DD-RSH-CAM predicts that Al on Hf's site in HfO2 (Pca21) (remark: further charges may be stable) has a transition level above valence band (+1/-1) of 2.03 eV and a transition level below conduction band (+1/-1) of 5.15 eV.